Simulation summary

crystal & space group & case & theory & remark & result \\
\hline
ZnFe2F6 & P42/mnm, no. 136 & at a temperature of 300 K & r²SCAN+U & - & lattice thermal conductivity 7.0 W/mK; isotopically pure lattice thermal conductivity 7.0 W/mK; polycrystalline lattice thermal conductivity (100 nm grain size) 5.4 W/mK; lattice thermal diffusivity 2.3 mm²/s; CV 2.99 MJ/(m³ K); heat-capacity-weighted relative anharmonic linewidth (% of phonon frequency) 3.0 \\
La3BeSbS7 & P63, no. 173 & at a temperature of 600 K & DFT-r2SCAN & - & lattice thermal conductivity 0.72 W/mK; isotopically pure lattice thermal conductivity 0.72 W/mK; polycrystalline lattice thermal conductivity (100 nm grain size) 0.64 W/mK; lattice thermal diffusivity 0.43 mm²/s; CV 1.68 MJ/(m³ K); heat-capacity-weighted relative anharmonic linewidth (% of phonon frequency) 5.4 \\
CePO4 & P6222 & at 600 K & r²SCAN+U & - & lattice thermal conductivity 2.1 W/mK; isotopically pure lattice thermal conductivity 2.1 W/mK; polycrystalline lattice thermal conductivity (100 nm grain size) 1.8 W/mK; lattice thermal diffusivity 0.94 mm²/s; CV 2.27 MJ/(m³ K); heat-capacity-weighted relative anharmonic linewidth (% of phonon frequency) 4.2 \\
YCuZrS4 & Imma, no. 74 & at a temperature of 300 K & DFT-r2SCAN & - & lattice thermal conductivity 2.9 W/mK; isotopically pure lattice thermal conductivity 2.9 W/mK; polycrystalline lattice thermal conductivity (100 nm grain size) 1.8 W/mK; lattice thermal diffusivity 1.6 mm²/s; CV 1.75 MJ/(m³ K); heat-capacity-weighted relative anharmonic linewidth (% of phonon frequency) 3.6 \\
Ca2Ge3O8 & C2/m, no. 12 & at a temperature of 300 K & DFT-r2SCAN & - & lattice thermal conductivity 7.6 W/mK; isotopically pure lattice thermal conductivity 7.7 W/mK; polycrystalline lattice thermal conductivity (100 nm grain size) 4.8 W/mK; lattice thermal diffusivity 2.9 mm²/s; CV 2.60 MJ/(m³ K); heat-capacity-weighted relative anharmonic linewidth (% of phonon frequency) 2.5 \\
Ba2Pd(AsO4)2 & C2/m, no. 12 & at a temperature of 600 K & DFT-r2SCAN & - & lattice thermal conductivity 1.4 W/mK; isotopically pure lattice thermal conductivity 1.4 W/mK; polycrystalline lattice thermal conductivity (100 nm grain size) 1.2 W/mK; lattice thermal diffusivity 0.66 mm²/s; CV 2.17 MJ/(m³ K); heat-capacity-weighted relative anharmonic linewidth (% of phonon frequency) 6.4 \\
TbMoB4 & Pbam, no. 55 & at a temperature of 600 K & DFT-r2SCAN & - & lattice thermal conductivity 13 W/mK; isotopically pure lattice thermal conductivity 14 W/mK; polycrystalline lattice thermal conductivity (100 nm grain size) 7.0 W/mK; lattice thermal diffusivity 3.8 mm²/s; CV 3.45 MJ/(m³ K); heat-capacity-weighted relative anharmonic linewidth (% of phonon frequency) 1.0 \\
rhombohedral YOF & R-3m & at 300 K & DFT-r2SCAN & - & lattice thermal conductivity 7.6 W/mK; isotopically pure lattice thermal conductivity 7.6 W/mK; polycrystalline lattice thermal conductivity (100 nm grain size) 5.5 W/mK; lattice thermal diffusivity 2.9 mm²/s; CV 2.61 MJ/(m³ K); heat-capacity-weighted relative anharmonic linewidth (% of phonon frequency) 2.6 \\
CsSnSe2S & P-1, no. 2 & at a temperature of 300 K & r²SCAN+rVV10 & - & κL,a 1.3 W/mK; lattice thermal conductivity along [010] 0.91 W/mK; c-axis phonon thermal conductivity kph 0.51 W/mK \\
Ca2Zn2P3 & C2/m, no. 12 & at a temperature of 300 K & DFT-r2SCAN & - & κL,a 2.4 W/mK; lattice thermal conductivity along [010] 4.4 W/mK; c-axis phonon thermal conductivity kph 2.8 W/mK \\
ordered W0.25Mo0.75Te0.5Se0.5S & P3m1, no. 156 & at a temperature of 300 K & r²SCAN+rVV10 & metallic, and in good metals electrons carry most of the heat; the lattice part leaves out scattering by electrons, so may be too high & κL,a 60 W/mK; lattice thermal conductivity along [010] 60 W/mK; c-axis phonon thermal conductivity kph 0.90 W/mK \\
ordered LiNbSe0.5S1.5 & P3m1, no. 156 & at a temperature of 600 K & DFT-r2SCAN & - & lattice thermal conductivity 4.5 W/mK; isotopically pure lattice thermal conductivity 4.5 W/mK; polycrystalline lattice thermal conductivity (100 nm grain size) 3.8 W/mK; lattice thermal diffusivity 1.8 mm²/s; CV 2.44 MJ/(m³ K); heat-capacity-weighted relative anharmonic linewidth (% of phonon frequency) 4.8 \\